With DFT (PBEsol), we obtain for Mn3PO7 (R3m) (remark: another spin order may be lower) a net moment per formula unit of 12.00 μB.
Calculations on RhCo (P-3m1) with DFT-LDA (remark: another spin order may be lower) yield a total magnetic moment per formula unit of 1.64 μB.